Crystal & Symmetry & Functional & Result & observed \\
\hline
KSb2Cl7 & #2 & r2SCAN+rVV10 & mean Bader charge (K) 0.89 e; mean Bader charge (Sb) 1.70 e; mean Bader charge (Cl) -0.61 e & - \\
eta-uranium trioxide & - & r²SCAN & energy of formation -3.22 eV/atom & UO3 (phase not stated): formation enthalpy = -294 kcal/mol (298 K) \\
CdAlBiTe & R3m & HSE06 + spin-orbit coupling & electron mass in the lightest direction 0.017 m_e; electron mass in the heaviest direction 0.052 m_e; electron density of states mass 0.019 m_e; effective density of conduction states at 300 K 6.6e+16 per cm³; hole mass 0.082 m_e; hole mass in the lightest direction 0.057 m_e & - \\
Pd5PtZn4 & #123 & r²SCAN & electrons per atom (filled shells, Pd 4d) 9.5; band centre from the Fermi level (filled shells, Pd 4d) -3.12 eV; electrons per atom (filled shells, Pt 5d) 9.1; band centre from the Fermi level (filled shells, Pt 5d) -2.62 eV; electrons per atom (filled shells, Zn 3d) 10; band centre from the Fermi level (filled shells, Zn 3d) -7.41 eV & - \\
AgAu5Al2 & #71 & r²SCAN & bulk modulus 119 GPa & - \\
Mg3NiPt2 & #65 & r²SCAN & energy of formation -0.65 eV/atom & - \\
Cr2ZnGe & Fm-3m & r²SCAN & largest atomic moment 3.42 μB; magnetisation 0.00 T; size of the spin polarisation at Fermi level 0.00 %; lead of parallel spins over the best other order -238 meV per magnetic atom & - \\
BNH2Br2 & Cmc21 & r2SCAN+rVV10 & electron mass (along c) 0.62 m_e; electron mass (along a) 1.1 m_e; electron mass (along b) 1.2 m_e & - \\